Computed values

[PBEsol] IrCoAl2 [P4/mmm, #123]: unit cell volume = 199.1 Å³, number of atoms in the cell = 16, volume per atom = 12.44 Å³
[r2SCAN] shandite-type Rh3Tl2S2: cell volume V (hexagonal axes, 21 atoms) = 394.6 Å³
[PBEsol] W3MoO12 [Pmmm, #47]: cell volume = 217.7 Å³, number of formula units Z = 1
[HSE06] Zr3WIn2C2 [P3m1]: unit cell volume (Z = 1) = 136.6 Å³, volume per atom = 17.08 Å³
[r2SCAN] pyrochlore-type Pd2In2O7: unit cell volume (Z = 8) = 983.0 Å³
[HSE06] Pt2Ni3Si2 [C2/m, #12]: volume of the conventional unit cell = 171.5 Å³, number of formula units Z = 2
[r2SCAN] Sr2CoMnSi2O10 [P21, #4]: unit cell volume = 371.2 Å³, number of formula units Z = 2
[LDA] MgSrPdAg [R3m]: volume of the conventional unit cell (hexagonal axes) = 274.4 Å³, number of formula units Z = 3, volume per atom = 22.87 Å³
[PBE] Bi4SbO4Br [C2/m, #12]: unit-cell volume = 417.4 Å³, number of formula units Z = 2
[r2SCAN] PtAl7 [P-1, #2]: unit cell volume (Z = 1) = 122.9 Å³, volume per atom = 15.37 Å³
[MACE-MPA-0 (machine-learned potential)] KSrIn3P4 [P-43m, #215]: volume of the conventional unit cell = 280.9 Å³, number of atoms in the cell = 9
[PBEsol] PtCuAl4 [R-3m]: volume of the unit cell (hexagonal axes) = 295.4 Å³, number of formula units Z = 3, volume per atom = 16.41 Å³